CuAu-ordered Ga₀.₅Al₀.₅N (space group #115)
functional: GW (G₀W₀@PBE)
calculated band gap: 4.31 eV

LiIO₂F₂ (space group #63)
functional: r²SCAN+rVV10
calculated band gap: 4.64 eV

Li₂Al₂Te₃Se (space group #5)
functional: r²SCAN+rVV10
calculated band gap: 2.71 eV

Cs2ZnInCl5 (space group I4/mcm)
functional: r²SCAN+rVV10
calculated band gap: 3.96 eV